Pt2CuZn [Cmmm] by DFT-PBEsol → density 15.85 g/cm³, mean distance to the nearest neighbour 2.631 Å, lattice constant a 5.596 Å, lattice constant b 6.912 Å, lattice constant c 2.812 Å, shortest distance from Pt to another atom 2.631 Å
Y₃AsSe₃ [Pm-3m] by DFT-r2SCAN → density 5.07 g/cm³, energy above competing phases 87 meV/atom, cohesive energy 5.26 eV/atom
AlSi₄C₄N [Cmc2₁] by DFT-r2SCAN → density 3.23 g/cm³, energy above competing phases 27 meV/atom, cohesive energy 6.29 eV/atom
SiC [P42/mnm] by DFT-r2SCAN → density 3.10 g/cm³, energy above competing phases 84 meV/atom, cohesive energy 6.35 eV/atom [observed: SiC (mixed 4H and 6H, P63mc): density = 3.21 g/cm³ (ceramic, sintered with 1.5 wt% C added, about 0.6 wt% O in powder); SiC (phase not stated): cohesive energy = 283 kcal/mol (heat of vaporization)]
AgAu2CuIn2 [P3m1] by DFT-PBEsol → density 12.60 g/cm³, mean distance to the nearest neighbour 2.762 Å, lattice constant a 4.631 Å, lattice constant c 5.638 Å, mean distance from the Ag site to its 11 nearest neighbours 2.916 Å
Mn₄Rh₃Te₄ [R3m] by DFT-r2SCAN → density 7.67 g/cm³, energy above competing phases 49 meV/atom, cohesive energy 3.94 eV/atom, states at Fermi level 0.34 per eV per atom
monoclinic WO2 [P21/c] by DFT-HSE06 → density 10.86 g/cm³, energy above competing phases 29 meV/atom [observed: density = 10.82 g/cm³ (δ, theoretical (X-ray) density)]
Mo8Te3 [C2/m], no spin by r2SCAN+rVV10 → density 8.49 g/cm³, cohesive energy 4.99 eV/atom, states at Fermi level 0.436 per eV per atom